Formula & Space group & Functional & Result \\
\hline
TiTaMo4 & Cmmm & r²SCAN & unit cell volume 192.1 Å³; number of formula units Z 2 \\
TaNb2CN2 & P-6m2 & LDA & unit cell volume 64.17 Å³; number of atoms in the cell 6 \\
BiAuPd$_{4}$ & No. 12 & r²SCAN & unit cell volume (Z = 2) 202.7 Å³ \\
PtPdZnSi$_{2}$ & No. 5 & HSE06 & unit cell volume (10 atoms) 160.1 Å³; volume per atom 16.01 Å³ \\
MoV$_{2}$NbB$_{4}$ & No. 38 & PBEsol & unit cell volume 156.9 Å³; number of atoms in the cell 16 \\
Ga2Te3 & I41md & PBEsol & unit cell volume (Z = 4) 687.6 Å³ \\
TiSi$_{2}$C$_{3}$ & No. 156 & rSCAN & unit cell volume (Z = 1) 67.15 Å³; volume per atom 11.19 Å³ \\
ZrLaNaO$_{4}$ & No. 62 & r²SCAN & unit cell volume (Z = 4) 392.0 Å³ \\
NiFeB$_{2}$ & No. 74 & PBEsol & unit cell volume 124.1 Å³; number of atoms in the cell 16 \\
Cu6NiS7 & R3 & r²SCAN & unit cell volume (hexagonal axes, Z = 3) 717.8 Å³; volume per atom 17.09 Å³ \\
Nb$_{3}$Hf$_{3}$C$_{4}$ & No. 156 & r²SCAN & unit cell volume (10 atoms) 141.4 Å³ \\
Pu$_{2}$ThRb$_{3}$S$_{6}$ & No. 12 & r2SCAN+rVV10 & unit cell volume 691.4 Å³; number of atoms in the cell 24 \\
AlScN$_{2}$ & No. 160 & PET-OMat-S (machine-learned potential) & unit cell volume (hexagonal axes) 151.9 Å³; number of formula units Z 3; volume per atom 12.65 Å³ \\
fluorite-type Sn$_{2}$Pt & - & optB86b-vdW & unit cell volume 275.5 Å³; number of atoms in the cell 12 \\
RuBa$_{2}$O$_{6}$ & No. 38 & r²SCAN & unit cell volume (Z = 4) 536.0 Å³ \\
IrSn4 & P3121 & HSE06 & unit cell volume 345.9 Å³; number of atoms in the cell 15 \\